At the r2SCAN+rVV10 level, La₂Mg₂Sb₃ (space group R3̄m) shows a volume of 30 Å³/atom.
At the r2SCAN level, PrBiHf2O7 (space group Cc) shows a density of 8.61 g/cm³ and an energy above competing phases of -2 meV/atom.
At the r2SCAN level, YFe2O4 (space group R-3m) shows an energy of formation of -2.4 eV/atom.
At the PBEsol level, K2Ba2AsP (space group P-4m2) shows a lowest optical phonon at the zone centre (negative if imaginary) of 57.77 cm⁻¹.
According to r2SCAN, Ca₄Ru₆O₁₉ (space group I23) has an energy of formation of -1.7 eV/atom.
At the r2SCAN+rVV10 level, Y₆BiSb₃Se₂ (space group C2/m) shows a mean Bader basin volume (Y) of 16.7 Å³, a mean Bader basin volume (Bi) of 42.0 Å³, a mean Bader basin volume (Sb) of 41.0 Å³ and a mean Bader basin volume (Se) of 34.5 Å³.
At the r2SCAN+rVV10 shifted to the HSE06 gap level, C₁₄H₁₀AgN₅O₃S₂ (space group P2/c) shows an onset of direct absorption at 1 per μm of 3.11 eV, a calculated onset above band gap of 0.26 eV, an onset of direct absorption at 10 per μm of 3.26 eV, a direct absorption at 589 nm of 0.00 per μm and an efficiency of an ideal solar cell 0.5 μm thick by direct absorption of 2.6 %.
According to vdW-DF3-opt2, Pt₄B (0001) (space group R3̄m) (10.5 Å thick layer) has a work function of 5.7 eV.